Computed values

With OFR2, we obtain for LaZn2In in Fm-3m (remark: doubtful: it includes the strain energy of another functional's geometry) a relative total energy (Cmcm phase taken as zero) of 92.80 meV atom⁻¹.